Calculated properties

Within r²SCAN, TlSnF7 (P21/c) is found to have a stiffness coefficient c11 of 86.0 GPa, a stiffness coefficient c12 of 23.2 GPa, a stiffness coefficient c13 of 42.7 GPa, a stiffness coefficient c22 of 67.0 GPa, a stiffness coefficient c23 of 43.1 GPa and a stiffness coefficient c33 of 113 GPa.
RbAg2ZnF5 (Immm) was studied in r²SCAN shifted to the HSE06 gap, where its photon energy hν at the 1 per micron onset of direct absorption equals 4.39 eV, its theoretical absorption edge offset above Eg equals 0.92 eV, its photon energy hν at the 10 per micron onset of direct absorption equals 6.45 eV, its direct-transition absorption coefficient α(589 nm) equals 0.00 per μm and its η_max of an ideal 0.5 μm thick solar cell (direct transitions only) equals 0.0 %.
In the lab, NiO (Fm-3m) shows a formation enthalpy of -240.8 kJ/mol (298 K). Within r²SCAN+U+rVV10, cubic NiO is found to have an E_f of -1.2 eV atom⁻¹.
A V_Mg center in rhombohedral Mg3TeO6 (R3, rhombohedral) (Wyckoff position 3a (0, 0, 0.49)) was studied in r²SCAN with HSE06 band edges, where its zero-phonon energy for electron capture at a centre of charge -1 equals 2.54 eV, its lattice relaxation energy for electron capture by the -1 charge state equals 1.25 eV, its average phonon energy for electron capture in charge state -1 equals 62 meV, its Huang–Rhys factor (lower bound) for electron capture in the -1 charge state equals 20.1, its classical electron capture barrier ΔEb (initial charge -1) equals 0.33 eV and its photoluminescence peak energy for radiative recombination of a conduction-band electron with the defect in charge state -1 equals 1.29 eV.